First-principles data

compound & symmetry & theory & result \\
\hline
GaIn$_{2}$AlN$_{4}$ & I4/mmm & DFT (PBEsol) & cell volume 174.7 Å³; number of formula units Z 2; volume per atom 10.92 Å³ \\
rock-salt silver iodide & - & DFT-LDA & cell volume 211.2 Å³; number of atoms in the cell 8 \\
Rb2ZnBe2Te4 & Ibam & r²SCAN+rVV10 & unit cell volume (36 atoms) 1075 Å³ \\
BaZn2O3 & Immm & HSE06 hybrid DFT & conventional cell volume (12 atoms) 160.3 Å³ \\
Sr$_{2}$Ca$_{2}$Mg$_{2}$AsP$_{3}$ & Cm & HSE06 hybrid DFT & conventional cell volume 505.2 Å³; number of formula units Z 2 \\
Rb$_{3}$Sb$_{2}$I$_{6}$Cl$_{3}$ & P$\bar{3}$m1 & r²SCAN+rVV10 & conventional cell volume (Z = 1) 557.5 Å³ \\
LaPdAg$_{4}$ & F$\bar{4}$3m & r2SCAN meta-GGA & volume of the unit cell 475.9 Å³; number of formula units Z 4 \\
RhGaAl$_{2}$ & Cmcm & r2SCAN meta-GGA & volume of the unit cell (16 atoms) 241.8 Å³ \\
Na2Te & Fm-3m & AM05 & unit cell volume 391.2 Å³; number of formula units Z 4 \\
alpha-Ti & P63/mmc & EAM (force field) & cell volume (2 atoms) 35.73 Å³ \\
WCo$_{2}$Ni & I$\bar{4}$m2 & r2SCAN meta-GGA & volume of the conventional unit cell 93.35 Å³; number of formula units Z 2 \\
NaMgBO3 & C2/m & r²SCAN+rVV10 & unit cell volume (Z = 4) 233.3 Å³; volume per atom 9.720 Å³ \\